Computed values

- SnSiO4, slab cut parallel to the (010) plane, thickness ≈ 10 Å, indexed as {110} in the underlying tetragonal cell, S substituted for the outermost O: PBEsol average DOS within approximately ±0.2 eV of the Fermi level 0.089 states/eV per atom
- wurtzite beryllia: PBEsol min. optical phonon freq. at Γ (imag. as negative) 326.2 cm-1, mean phonon thermal conductivity κ_ph at a temperature of 300 K 364.6 W/(m·K), κ_L (⊥ c, 300 K) 364.4 W/(m·K), c-axis phonon thermal conductivity κ_ph at room temperature 365.0 W/(m·K), isotopically pure lattice thermal conductivity κ_pure at room temperature, averaged over x, y and z 372.2 W/(m·K) [experiment: thermal conductivity 220 W/(m K), thermal conductivity 370 W/(m K) (bromellite, in the basal plane)]